DFT results

1. MgO3Si (C2/m): MACE-MPA-0 (machine-learned potential) volume of the unit cell (20 atoms) 188.6 Å³, volume per atom 9.432 Å³
2. Y2NiFeO6 (P21/c): r2SCAN cell volume V 217.4 Å³, number of formula units Z 2